formula	space group	theory	result
Bi4As3Se	Pm	r2SCAN+rVV10	unit cell volume (Z = 1) 221.7 Å³
Cs6BaBr8	R-3	r2SCAN+rVV10	unit cell volume (hexagonal axes) 2003 Å³; number of atoms in the cell 45; volume per atom 44.51 Å³
Al5Sb3Po3	Pmm2	r2SCAN+rVV10	volume of the conventional unit cell 348.4 Å³; number of formula units Z 1; volume per atom 31.67 Å³
GeSi2	I-4m2	DFT (LDA)	unit cell volume (Z = 4) 246.3 Å³
CoAuSn2	P-3m1	DFT (LDA)	unit cell volume 74.06 Å³; number of formula units Z 1
akimotoite (MgSiO3)	-	PBE+D3(BJ)	unit cell volume (hexagonal axes) 269.9 Å³; number of formula units Z 6
K3FeIn2O6	C2/m	r2SCAN+U	unit cell volume 332.2 Å³; number of atoms in the cell 24
Ba2PbSnO6	P4/mmm	MACE-MPA-0 (machine-learned potential)	volume of the conventional unit cell (10 atoms) 155.9 Å³
Ti3SbH	Pm-3m	DFT (r2SCAN)	conventional cell volume 71.35 Å³; number of atoms in the cell 5; volume per atom 14.27 Å³
Al6PAs5	R3	hybrid DFT (HSE06)	unit-cell volume (hexagonal axes, 36 atoms) 807.7 Å³
Mg2Cd2AsSe2I	P1	DFT-PBEsol	unit cell volume (8 atoms) 234.2 Å³; volume per atom 29.27 Å³
VCrB7C	Pm	MACE-MPA-0 (machine-learned potential)	unit cell volume 75.13 Å³; number of atoms in the cell 10
Y3Pd2Zn3	P-62m	DFT (r2SCAN)	cell volume (Z = 1) 167.5 Å³; volume per atom 20.94 Å³
Sc2TeSe	R3m	DFT (r2SCAN)	unit cell volume (hexagonal axes) 272.0 Å³; number of formula units Z 3
Mg3MoO6	R-3	DFT (r2SCAN)	unit cell volume (hexagonal axes, 60 atoms) 649.2 Å³
FeB-type MnB	Pnma	DFT-PBEsol	unit cell volume (Z = 4) 64.64 Å³
ordered CoPdGe0.5Si0.5	P4mm	SevenNet-l3i5 (machine-learned potential)	volume of the unit cell (6 atoms) 84.29 Å³
Mn2Ni2SiSb	I-42d	DFT (r2SCAN)	volume of the unit cell 367.2 Å³; number of atoms in the cell 24
YSiGeNbO8	I-4m2	DFT (r2SCAN)	cell volume 275.2 Å³; number of formula units Z 2; volume per atom 11.47 Å³
Hf2GaC	R3m	DFT-PBEsol	unit cell volume (hexagonal axes, 12 atoms) 191.4 Å³
PdPt2	C2/m	EAM (force field)	conventional cell volume (12 atoms) 178.2 Å³
Heusler NbRu2Ga	Fm-3m	TM	volume of the unit cell (16 atoms) 232.9 Å³; volume per atom 14.55 Å³
Sc2Pb	Pnma	DFT (r2SCAN)	volume of the unit cell 285.4 Å³; number of atoms in the cell 12
NaYOS	Pmm2	SevenNet-0+D3(BJ) (machine-learned potential)	cell volume (4 atoms) 90.04 Å³